DFT results

compound & space group & theory & calculated optical absorption onset relative to E$_{g}$ [eV] & theoretical maximum power conversion efficiency of a 0.5 μm thick solar cell from direct absorption [%] \\
\hline
ordered KZnAs$_{0.5}$P$_{0.5}$ & #187 & r2SCAN+rVV10 shifted to the HSE06 gap & 0.05 & 30.1 \\